Computed values

When monoclinic Cs₂Hg₂Te₃ (No. 12) is calculated with HSE06, the cell volume V is 608.4 Å³ and the number of formula units Z is 2. We ran PBEsol on cubic LiYPdSn (No. 216) and found that its cell volume V is 294.0 Å³ and its number of atoms in the cell is 16. We ran r²SCAN+rVV10 on orthorhombic Ba₂CuPdO₄ (No. 51) and found that its cell volume V is 267.7 Å³ and its number of atoms in the cell is 16. When monoclinic FrDy₂AlO₅ (No. 14) is calculated with r²SCAN+rVV10, the cell volume V is 1240 Å³ and the number of atoms in the cell is 72.